First-principles data

NaTi3W2N6 (space group #166) by r2SCAN meta-GGA => crystal density 8.54 g/cc, cohesive energy E_c 6.24 eV per atom, density of states at the Fermi level 0.34 per eV per atom